Calculated properties

DFT (r2SCAN) gives Sc2Mo7C9 (P-6m2) a density of 7.54 g/cm³, an energy above competing phases of 18 meV/atom, a cohesive energy of 6.72 eV/atom and a states at Fermi level of 0.39 per eV per atom. DFT (r2SCAN) gives monoclinic La₃AuGa₃ (C2/m, no. 12) an electrons per atom (filled shells, Ga 4s) of 1.2, a band centre from the Fermi level (filled shells, Ga 4s) of -6.02 eV, an electrons per atom (filled shells, Ga 4p) of 2.2 and a band centre from the Fermi level (filled shells, Ga 4p) of -1.69 eV. DFT (r2SCAN) predicts that the point defect V_Y⁰ in trigonal Y₃ZnGa₃Ge₂ (P31m, no. 157) (27-atom simulation cell) has a mean outward shift of the defect site's first shell of neighbours of -0.060 Å and a largest shift of a host atom of 0.636 Å. r2SCAN+U gives monoclinic Ce₅Zr₂O₁₂ (C2/m, no. 12) a resistivity times mean free path along worst axis of 329 ×10⁻¹⁶ Ω m² and a spin polarisation of current of 100 %. vdW-DF gives rhombohedral GaAl₃BAs₅ (R3m, no. 160) a calculated band gap of 0.4 eV. r2SCAN+U predicts that monoclinic Ti₂VO₅ (C2/c, no. 15) has an isochoric specific heat at 298 K of 0.659 J/(g K). DFT (r2SCAN) gives TaTiW2 (P42/mmc) a formation energy of 0.0 eV/atom. r2SCAN+rVV10 gives monoclinic Ag₂Ga₂TeSe₃ (C2, no. 5) an elastic constant (C11) of 73.1 GPa, an elastic constant (C12) of 46.6 GPa, an elastic constant (C13) of 45.0 GPa, an elastic constant (C22) of 69.5 GPa, an elastic constant (C23) of 50.3 GPa and an elastic constant (C33) of 81.7 GPa. r2SCAN+rVV10 gives glassy ZnO-Ga₂O₃-WO₃ (22.5 mol% WO₃ and 12.4 mol% Ga₂O₃, balance ZnO) (remark: a learned potential made the glass; this method failed its lab check; its conductivities tend to be low) a Allen-Feldman thermal conductivity (100 K) of 0.372 W/(m K), a Allen-Feldman thermal conductivity (150 K) of 0.470 W/(m K), a Allen-Feldman thermal conductivity (200 K) of 0.534 W/(m K), a Allen-Feldman thermal conductivity (250 K) of 0.577 W/(m K), a Allen-Feldman thermal conductivity (400 K) of 0.646 W/(m K) and a Allen-Feldman thermal conductivity (500 K) of 0.667 W/(m K). r2SCAN shifted to the HSE06 gap predicts that monoclinic RbUO₃Br (P2₁/m, no. 11) has a refractive index at long wavelengths of 1.86, an electronic permittivity of 3.45, a refractive index at 589 nm of 1.92, a birefringence at long wavelengths of 0.076, a birefringence at 589 nm of 0.123 and a Abbe number of 18. SCAN+rVV10 predicts that hexagonal WO₃ (tungsten trioxide) (P6/mmm, no. 191) has a formation energy of -2.0 eV/atom. Experiment gives WO3 (P21/c) a formation enthalpy of -200.84 kcal/mol (298 K, yellow form). DFT (r2SCAN) gives orthorhombic BaPrSn₂S₆ (Pmc2₁, no. 26) an electron mass (along a) of 0.24 m_e, an electron mass (along c) of 0.38 m_e and an electron mass (along b) of 0.38 m_e. DFT (r2SCAN) gives orthorhombic Hf(SO₄)₂ (hafnium sulfate) (Pnma, no. 62) (T = 300 K) a median speed (heat carriers) of 2.4 km/s. mBJ gives orthorhombic ScZrNO₂ (I2₁2₁2₁, no. 24) (at 8 GPa) a calculated smallest direct gap of 3.470 eV. DFT-PBEsol predicts that tetragonal Li₂RaGeSe₄ (I4̄2m, no. 121) has a bulk modulus of 36 GPa. DFT (r2SCAN) predicts that rhombohedral Sc₂Ni₃Ru (R3̄m, no. 166) has a states at the Fermi level of 0.87 per eV per atom. DFT (r2SCAN) predicts that tetragonal Hf₄CoP (P4/mcc, no. 124) has a shear modulus of 56.1 GPa, a Young's modulus of 149 GPa, a Poisson ratio of 0.33, a density of 12.5 g/cm³, a hydrostatic bulk modulus of 144 GPa and a universal anisotropy index of 0.30. r2SCAN+SOC predicts that GaAlP2 (R3m) has a valence split off energy of 0.072 eV, a valence spin splitting of 0.00 meV and a conduction spin splitting of 2 meV. r2SCAN+SOC gives triclinic C₁₀H₁₆ClN₃O₃ (P1̄, no. 2) a valence spin splitting of 0.00 meV, a valence spin splitting coefficient α of 0.00 eV Å, a conduction spin splitting of 0.00 meV and a conduction spin splitting coefficient α of 0.00 eV Å. DFT-PBEsol predicts that Mg2Hg2ZnSe5 (I-4m2) has a hole mass (harmonic mean over directions) of 0.179 m_e. DFT (r2SCAN) gives rhombohedral Cu₄Sn₂S₅ (R3̄m, no. 166) a resistivity times mean free path along worst axis of 46.9 ×10⁻¹⁶ Ω m². DFT (r2SCAN) predicts that Ca2Al(SO4)2ClF2·4H2O (I4/m) has a highest phonon frequency of 3554 cm-1, a highest longitudinal phonon frequency at gamma of 3552 cm-1, a mean phonon frequency of 799 cm-1, a Debye temperature of the mean phonon frequency of 1532 K, a widest phonon gap of 1782 cm-1 and a zero point energy of 148.5 meV/atom. r2SCAN+U gives rhombohedral CoRh₂TiO₆ (R3, no. 146) an other spins edge below the valence band top of 0.06 eV and an other spins edge above the conduction band bottom of 0.03 eV. DFT (r2SCAN) gives monoclinic MgMnPt₄Ga₂ (C2/m, no. 12) an electrons per atom (filled shells, Ga 4p) of 2.5 and a band centre from the Fermi level (filled shells, Ga 4p) of -4.53 eV.